| Formula | Symmetry | Method | Result |
|---|---|---|---|
| Mg4SiTe6 | Cc, no. 9 | r2SCAN+rVV10 shifted to the HSE06 gap | calculated onset above band gap 0.85 eV; onset of direct absorption at 10 per μm 3.18 eV; direct absorption at 589 nm 0.73 per μm; efficiency of an ideal solar cell 0.5 μm thick by direct absorption 14.4 % |
| CrVO3 | P1 | r2SCAN+U shifted to the HSE06 gap | calculated onset above band gap 0.01 eV; onset of direct absorption at 10 per μm 2.95 eV; direct absorption at 589 nm 0.00 per μm; efficiency of an ideal solar cell 0.5 μm thick by direct absorption 10.6 % |
| Tl6UO6 | R-3, no. 148 | r2SCAN shifted to the HSE06 gap | calculated onset above band gap 0.03 eV; onset of direct absorption at 10 per μm 3.53 eV; direct absorption at 589 nm 0.00 per μm; efficiency of an ideal solar cell 0.5 μm thick by direct absorption 7.1 % |
| LiSc2Br6 | C2/c | r2SCAN+rVV10 shifted to the HSE06 gap | calculated onset above band gap 0.20 eV; onset of direct absorption at 10 per μm 1.89 eV; efficiency of an ideal solar cell 0.5 μm thick by direct absorption 22.3 % |
| rubidium ruthenate | Pnma, no. 62 | r2SCAN shifted to the HSE06 gap | calculated onset above band gap 0.02 eV; onset of direct absorption at 10 per μm 2.83 eV; direct absorption at 589 nm 0.00 per μm; efficiency of an ideal solar cell 0.5 μm thick by direct absorption 5.3 % |
| K2TiS3 | C2/c, no. 15 | r2SCAN+rVV10 shifted to the HSE06 gap | calculated onset above band gap 0.01 eV; onset of direct absorption at 10 per μm 2.24 eV; direct absorption at 589 nm 0.00 per μm; efficiency of an ideal solar cell 0.5 μm thick by direct absorption 19.9 % |
| TlPdPaS3 | Cmcm, no. 63 | r2SCAN+rVV10 shifted to the HSE06 gap | calculated onset above band gap 0.39 eV; onset of direct absorption at 10 per μm 1.86 eV; direct absorption at 589 nm 26 per μm; efficiency of an ideal solar cell 0.5 μm thick by direct absorption 21.8 % |
| SrAgFe2Cl8 | C2/m, no. 12 | r2SCAN+U+rVV10 shifted to the HSE06 gap | calculated onset above band gap 0.43 eV; onset of direct absorption at 10 per μm 1.97 eV; efficiency of an ideal solar cell 0.5 μm thick by direct absorption 22.2 % |
| MgAlCrS4 | Imma, no. 74 | r2SCAN shifted to the HSE06 gap | calculated onset above band gap 0.39 eV; onset of direct absorption at 10 per μm 2.99 eV; direct absorption at 589 nm 0.00 per μm; efficiency of an ideal solar cell 0.5 μm thick by direct absorption 8.9 % |
| La2ScCrSe6 | P21/c | r2SCAN shifted to the HSE06 gap | calculated onset above band gap 0.21 eV; onset of direct absorption at 10 per μm 2.17 eV; direct absorption at 589 nm 9.5 per μm; efficiency of an ideal solar cell 0.5 μm thick by direct absorption 27.6 % |
| Na2ScNpTe4 | P2/m, no. 10 | r2SCAN+rVV10 shifted to the HSE06 gap | calculated onset above band gap 0.34 eV; onset of direct absorption at 10 per μm 2.12 eV; direct absorption at 589 nm 9.1 per μm; efficiency of an ideal solar cell 0.5 μm thick by direct absorption 23.0 % |
| Y2Te3 | C2/m | r2SCAN+rVV10 shifted to the HSE06 gap | calculated onset above band gap 1.03 eV; onset of direct absorption at 10 per μm 2.37 eV; direct absorption at 589 nm 0.75 per μm; efficiency of an ideal solar cell 0.5 μm thick by direct absorption 9.7 % |